- CaCuAlSi2 [I-4m2]: r2SCAN E_form -0.37 eV atom⁻¹